DFT results

* CrNi14Ga (P4/mmm): r2SCAN meta-GGA field gradient Vzz (Cr) -0.35 ×10²¹ V/m², field gradient's asymmetry (Cr) 0.00, quadrupole coupling size (Cr) 1.25 MHz, highest NQR line (Cr) 0.626 MHz, field gradient Vzz (Ga) 0.09 ×10²¹ V/m², field gradient's asymmetry (Ga) 0.00